crystal & space group & method & least pitch of two waveguides at 450 nm [nm] \\
\hline
α-MgH₂ & P4₂/mnm & MPB, on r2SCAN with the gap of HSE06 & 939 \\
LaI3 & R-3c & MPB, on r2SCAN with the gap of HSE06 & 680 \\